Computed values

crystal & symmetry & functional & unit cell volume [Å³] & number of formula units Z \\
\hline
triclinic Al$_{7}$P$_{4}$Sb$_{2}$As & P1 & SevenNet-l3i5 (machine-learned potential) & 331.4 & 1 \\